First-principles data

HfZrC (hafnium zirconium carbide) (C2/m) / r2SCAN / energy above hull 58 meV/atom / cohesive energy 7.26 eV/atom / states at Fermi level 0.60 per eV per atom / unenhanced Sommerfeld coefficient 4.23 mJ/(mol K²) / density 9.19 g/cm³ / formation energy with spin-orbit coupling -0.707 eV/atom
Nb3Au (Pm-3n) / PBEsol+DMFT / electronic heat capacity coefficient γ 20.748 mJ/(mol K²); vs measured: Sommerfeld coefficient 22.84 mJ/(mol K²) (A15)
RuNi5 (Pmmn) / PBEsol+DMFT / electronic heat capacity coefficient γ 47.070 mJ/(mol K²)
Cu4HfO4 (copper hafnium oxide) (Pcca) / PET-MAD, harmonic, at constant volume, on a structure that the potential relaxed and DFT didn't / harmonic heat capacity at 298 K by a learned potential 183.6 J/(mol K)
ordered Mg0.5Hg0.5S (P3m1) / r2SCAN / volume at 300 K 24.49 Å³/atom / density at 300 K 4.90 g/cm³ / static bulk modulus 59 GPa / bulk modulus at 0 K 58 GPa / bulk modulus at 300 K 57 GPa / heat capacity at constant pressure at 300 K 45.6 J/(mol K)
Ta2AlCo5 (C222) / PBEsol+DMFT / electronic heat capacity coefficient γ 40.528 mJ/(mol K²)
CrMnFeGe (chromium manganese iron germanide) (F-43m) / r2SCAN / energy above hull 70 meV/atom / cohesive energy 3.86 eV/atom / states at Fermi level 0.62 per eV per atom / unenhanced Sommerfeld coefficient 5.84 mJ/(mol K²) / density 7.74 g/cm³
VMo3S7Se (P3m1), same cell size and shape as NbMo3S7Se / PBEsol+DMFT / electronic heat capacity coefficient γ 13.14 mJ/(mol K²)